Simulation summary

CoFeSe2 (P-4m2)
functional: r2SCAN+rVV10
ΔH_f: -0.3 eV per atom

V4N3 (I4/mmm)
functional: vdW-DF3-opt1
remark: doubtful: it includes the strain energy of another functional's geometry
ΔH_f: -1.2 eV per atom

Sc2ZnSiO6 (R3)
functional: DFT-PBEsol
ΔH_f: -2.9 eV per atom

AgSO4 (P-1)
functional: DFT-r2SCAN
ΔH_f: -1.0 eV per atom

AlZnTi2 (P4/mmm)
functional: DFT-r2SCAN
ΔH_f: -0.4 eV per atom

AcYF6 (P42/m)
functional: DFT-r2SCAN
ΔH_f: -4.4 eV per atom

InHf4GeC2 (P-6m2)
functional: DFT-r2SCAN
ΔH_f: -0.8 eV per atom

Cu2SnTe2Se (Imm2)
functional: r2SCAN+rVV10
ΔH_f: -0.2 eV per atom

ordered Sn0.5Ge1.5C (Cm)
functional: DFT (LDA)
ΔH_f: 0.6 eV per atom

RuAg4O5 (P-1)
functional: DFT-r2SCAN
ΔH_f: -0.5 eV per atom

Ga2PtZr2 (C2/m)
functional: DFT-r2SCAN
ΔH_f: -0.9 eV per atom

GaMgCa (P-62m)
functional: DFT-r2SCAN
ΔH_f: -0.4 eV per atom

FeLuC (P42/mmc)
functional: DFT-r2SCAN
ΔH_f: -0.3 eV per atom

CaSiN2 (P21/c)
functional: DFT-r2SCAN
ΔH_f: -1.4 eV per atom

NaGe2O6As (C2/c)
functional: DFT-r2SCAN
ΔH_f: -1.7 eV per atom

MgTi3O4 (P-1)
functional: r2SCAN+U
ΔH_f: -2.7 eV per atom